Computed values

[r2SCANh] La2NCl2F (space group Ibam, No. 72): theoretical band gap = 3.72 eV
[PBE] HfTaGaC (space group P63mc): energy of formation = -0.66 eV per atom
[CHGNet 0.3.0 (machine-learned potential)] rutile GeO2 (space group P4_2/mnm, No. 136), -3.6% biaxial strain in the (001) plane: lowest optical phonon at the zone centre (negative if imaginary) = 84.88 cm⁻¹
[r2SCAN+U] NiMn2F6 (space group C2/c): largest atomic moment = 4.23 μB, magnetisation = 0.00 T, lead of parallel spins over the best other order = -16 meV per magnetic atom
[isotropic Eliashberg theory in PBEsol] CaYH4 (space group P4/mmm): superconducting temperature by isotropic Eliashberg theory = 0.0 K
[r2SCAN+D4] As2O2Cl6 (space group P2_1/c, No. 14): density = 2.77 g/cm³, energy above competing phases = -4 meV/atom
[LDA] TaPtS3Se (space group Pm), sheet, 1 layer: cleavage energy = 0.37 J/m²
[r2SCAN] ScRu2 (space group Fd-3m, No. 227) (remark: the magnetic order is undecided): largest atomic moment = 0.20 μB, magnetisation = 0.07 T, size of the spin polarisation at Fermi level = 39 %, lead of parallel spins over the best other order = 3 meV per magnetic atom
[PET-MAD-S 1.6 (machine-learned potential)] Na2Cd3S4 (space group P-43m, No. 215), neutral sodium self-interstitial, 36-atom cell, from the pure elements: defect formation energy = -1.12 eV
[r2SCAN+U] MnO2 (space group P-3): bulk modulus = 143 GPa [measured: MnO2 (phase not stated): bulk modulus 340 GPa (polycrystal, adiabatic, Birch-Murnaghan fit, initial density 4.31 g/cm3, shock-wave Hugoniot)]
[r2SCAN+U] RbMnF4 (space group R-3, No. 148): density = 3.69 g/cm³
[HSE06] Fe3CrO6 (space group C2/m, No. 12): band gap by HSE06 = 2.82 eV
[MACE-MPA-0 (machine-learned potential)] ordered PdGe0.5Si0.5 (space group Pmm2, No. 25): bulk modulus = 123 GPa
[r2SCAN+D4] LaIO4 (space group Pc, No. 7): lowest optical vibration at Γ = 13 cm⁻¹, highest vibration at Γ, with the longitudinal shift = 814 cm⁻¹, least principal static permittivity = 16.16
[r2SCAN] Li4PCl (space group I4_1/a, No. 88): density = 1.47 g/cm³, energy above competing phases = 60 meV/atom, cohesive energy = 3.00 eV/atom
[PBEsol] AgSn3 (space group I4/mmm, No. 139): bulk modulus = 63 GPa